Simulation summary

Within DFT (r2SCAN), CsCN3O6 in P2_1/c is found to have an electron mass (along b) of 11 m_e and an electron mass (at 12° from a) of 16 m_e.
SrCuCrS3 in Cmcm was studied in DFT (r2SCAN), where its effective density of valence states at 300 K equals 2.4e+19 per cm³, its distance to the next valence band of its spin equals 0.12 eV and its distance to the valence top of the other spin equals 0.03 eV.
BaMgS2 in Cmcm was studied in hybrid DFT (HSE06), where its electronic permittivity equals 4.35, its refractive index equals 2.09, its birefringence equals 0.030, its reflectance below the gap equals 0.124 and its electronic polarisability equals 13.1 Å³ per formula unit.
Within DFT (r2SCAN), Ti3Cu in P4/mmm is found to have a width of hyperbolic range of 0.00 eV and a mean interband ε2 from 800 to 2500 nm of 49.